Formula  Space group  Theory  Remark  Result
LiAl2NbN4  Pmn21  DFT-r2SCAN  -  total magnetic moment 0.00 μB/formula unit
ZrSn2O6  Pnnm  DFT-r2SCAN  -  net magnetic moment 0.00 μB per formula unit
CuCdVO4  Cmcm  r2SCAN+U  -  total spin moment 0.00 μB/formula unit
BiCo3O8  P21  r2SCAN+U  -  total magnetic moment 0.00 μB per formula unit
matlockite-type barium fluoride bromide  -  DFT-r2SCAN  -  magnetic moment per formula unit 0.00 μB
Ru4Co3Ni  P4/mmm  DFT-PBEsol  another spin order may be lower  total spin moment 5.21 μB/formula unit
Ba24Sc23GaO60  Pm  DFT-r2SCAN  -  magnetic moment 0.00 μB/formula unit
La2Si2O7  C2/m  DFT-PBE  -  total spin moment 0.00 μB per formula unit
Fe2SeTe  P-6m2  DFT-PBEsol  doubtful; another spin order may be lower  M_tot 3.31 μB per formula unit
NaAg2SI  P4/mbm  r2SCAN+rVV10  -  total magnetic moment 0.00 μB/formula unit
Cu6CoNi  P-6m2  LDA (VWN)  another spin order may be lower  total magnetic moment 1.59 μB per formula unit
Sr2CrOsO6  P4/mcc  r2SCAN+U  -  total magnetic moment 0.00 μB per formula unit
Sc3Co7Al2  R-3m  DFT-r2SCAN  -  total spin moment 0.00 μB/formula unit
RbBiS2  R-3m  r2SCAN+rVV10  -  net magnetic moment 0.00 μB per formula unit
antifluorite dicalcium stannide  -  r2SCAN+rVV10  -  magnetic moment 0.00 μB/formula unit
sodium manganese trifluoride (NaMnF3)  Pm-3m  LDA+U  -  total spin moment 0.00 μB per formula unit